Simulation summary

With GGA-PBEsol, we obtain for GaV4GeC2 in P-6m2 a volume of 12 Å³/atom.
With MACE-MPA-0 (machine-learned potential), we obtain for AlZnAuCuSc4 in P3m1 ((3,3) superlattice) a bulk modulus of 75 GPa.
Calculations on K2GeSi3O9 in P63/m with r2SCAN meta-GGA yield an electrons per atom (filled shells, Si 3p) of 0.9, a band centre from the valence band top (filled shells, Si 3p) of -4.60 eV, an electrons per atom (filled shells, O 2p) of 5.2 and a band centre from the valence band top (filled shells, O 2p) of -2.76 eV.
With the bands' velocities (r2SCAN, with PBEsol's spin-orbit correction), we obtain for ZrTe3 in P21/m a plasma energy in r2SCAN, with any correction for spin-orbit coupling of 2.50 eV.
With r2SCAN with spin–orbit coupling, we obtain for n-type conduction in NaCsSe in P4/nmm a highest power factor over relaxation time (300 K) of 4.6 ×10¹⁰ W/(m K² s), a highest power factor over relaxation time (600 K) of 15 ×10¹⁰ W/(m K² s) and a highest power factor over relaxation time (900 K) of 26 ×10¹⁰ W/(m K² s).
With r2SCAN meta-GGA, we obtain for ZrPbCa2O6 in R3 a theoretical band gap of 3.0 eV.
Calculations on GaIn3TeSe2S in P1 with HSE06+D3 yield a volume of 30 Å³/atom.
Calculations on Ba3Sb2P4O16 in C2/c with r2SCAN meta-GGA yield an electron mass (at 2° from c) of 3.7 m_e, an electron mass (along b) of 29 m_e and an electron mass (at 2° from the normal to the bc plane) of 38 m_e.
Calculations on FeB in P-6m2 (+2.25% biaxial strain in the (11-20) plane, other dimensions held) with HSE06 hybrid DFT yield a theoretical band gap of 0.0 eV. Experimentally, unstrained FeB (Pnma) has a band gap of 0 eV (a metal, no gap).
With GGA-PBEsol, we obtain for ordered Mg0.75Zn0.25O in C2/m (biaxial ε∥ = -0.75%, (100) plane) a volume of 9 Å³/atom.
Calculations on CuRh3Hf4 in I4/mmm with r2SCAN meta-GGA yield a nearest neighbours (Hf–Rh) of 2.78 Å and a nearest neighbours (Hf–Cu) of 2.81 Å.
Calculations on Sn3CoLa in Cmmm with r2SCAN meta-GGA yield a plasma frequency of 3.12 eV, a rms Fermi velocity of 4.35 ×10⁵ m/s, a resistivity times mean free path of 25.1 ×10⁻¹⁶ Ω m², a lowest plasma frequency of 1.83 eV, a highest plasma frequency of 3.71 eV and a resistivity times mean free path along best axis of 18.0 ×10⁻¹⁶ Ω m².